- C15H17N5O [P-1, #2]: r2SCAN+rVV10 energy above hull 198 meV/atom, cohesive energy 4.87 eV/atom, density 1.42 g/cm³
- Br4Cl2Ga2Hf [C2/m, #12]: r2SCAN+rVV10 energy above hull 61 meV/atom, cohesive energy 3.62 eV/atom, density 4.39 g/cm³, formation energy with spin-orbit coupling -1.253 eV/atom
- CeCu3F12Rb2 [Cm, #8]: r2SCAN meta-GGA energy above hull 47 meV/atom, cohesive energy 4.24 eV/atom, density 4.19 g/cm³
- HISTh [R3m, #160]: r2SCAN+rVV10 energy above hull 10 meV/atom, cohesive energy 4.85 eV/atom, density 6.50 g/cm³, formation energy with spin-orbit coupling -1.543 eV/atom
- Ba2Cr4GeSe10 [P-1, #2]: r2SCAN+rVV10 energy above hull 0.0 meV/atom, cohesive energy 4.14 eV/atom, density 5.43 g/cm³; vs observed: density = 5.456 g/cm³ (triclinic, X-ray density)
- Ca3Fe2Hf2O12Si [I41/acd, #142]: r2SCAN+U energy above hull 0.0 meV/atom, density 5.38 g/cm³, formation energy with spin-orbit coupling -3.153 eV/atom
- BrI3Ni2 [C2/m, #12]: r2SCAN+U+rVV10 energy above hull 12 meV/atom, density 5.58 g/cm³, formation energy with spin-orbit coupling -0.353 eV/atom
- AuPb2S5U [Cmc21, #36]: r2SCAN+rVV10 energy above hull 53 meV/atom, cohesive energy 4.36 eV/atom, density 7.71 g/cm³, formation energy with spin-orbit coupling -0.824 eV/atom
- Cl2I2MgRb2 [I4/mmm, #139]: r2SCAN+rVV10 energy above hull 0.0 meV/atom, cohesive energy 3.23 eV/atom, density 3.74 g/cm³, formation energy with spin-orbit coupling -1.936 eV/atom
- AuGaS2 [Cc, #9]: r2SCAN meta-GGA energy above hull 34 meV/atom, cohesive energy 3.56 eV/atom, density 6.26 g/cm³, formation energy with spin-orbit coupling -0.506 eV/atom
- Np2AsSe [P4/mmm]: r2SCAN meta-GGA (remark: One compound that might be among its lowest competing phases, Np5As3Se2 (structure by analogy, space group C2/c, with 20 atoms in its primitive cell), went uncalculated, so the energy above the hull may be too low) energy above hull 46 meV/atom
- neodymium cuprate [Cmce, #64]: r2SCAN meta-GGA (remark: 4f levels left out) energy above hull 48 meV/atom, density 7.54 g/cm³, net moment without 4f moments 0.00 μB per formula unit; vs observed: Nd2CuO4 (tetragonal, I4/mmm): density = 7.3 g/cm³
- CuLiO9P3 [P-1, #2]: r2SCAN meta-GGA energy above hull 11 meV/atom, cohesive energy 5.09 eV/atom, density 3.02 g/cm³
- C12H9BrClN3O3 [Cc, #9]: r2SCAN+rVV10 energy above hull 416 meV/atom, cohesive energy 4.90 eV/atom, density 1.92 g/cm³
- CsF6GaPb [P312, #149]: r2SCAN meta-GGA energy above hull 53 meV/atom, cohesive energy 4.11 eV/atom, density 4.58 g/cm³, formation energy with spin-orbit coupling -2.780 eV/atom
- Ba4PbS5 [I4]: r2SCAN+rVV10 energy above hull 4 meV/atom, cohesive energy 4.83 eV/atom, density 4.83 g/cm³, formation energy with spin-orbit coupling -2.067 eV/atom
- K4NpPr3S8 [R-3m, #166]: r2SCAN+rVV10 (remark: 4f levels left out) energy above hull 0.0 meV/atom, density 4.02 g/cm³, net moment without 4f moments 4 μB per formula unit, formation energy with spin-orbit coupling -2.065 eV/atom
- C20H12N2O8 [P-1, #2]: r2SCAN+rVV10 energy above hull 343 meV/atom, cohesive energy 5.35 eV/atom, density 1.65 g/cm³
- F5MoO2 [Immm, #71]: r2SCAN+rVV10 energy above hull 210 meV/atom, cohesive energy 3.99 eV/atom, density 3.07 g/cm³
- Cd2FeGeO4 [P1, #1]: r2SCAN+U energy above hull 158 meV/atom, density 6.31 g/cm³
- B6Ba3H2O13 [Pc, #7]: r2SCAN meta-GGA energy above hull 0.0 meV/atom, cohesive energy 6.23 eV/atom, density 4.11 g/cm³
- Ba2InAlO5 [P63/mmc]: r2SCAN meta-GGA energy above hull 18 meV/atom, cohesive energy 5.48 eV/atom, density 5.61 g/cm³
- Ni2NpS4Tl2 [C2/m, #12]: r2SCAN meta-GGA energy above hull 34 meV/atom, cohesive energy 4.21 eV/atom, density 7.38 g/cm³, formation energy with spin-orbit coupling -0.874 eV/atom
- I3OSc2 [C2/m, #12]: r2SCAN+rVV10 energy above hull 7 meV/atom, cohesive energy 4.67 eV/atom, density 4.66 g/cm³, formation energy with spin-orbit coupling -2.053 eV/atom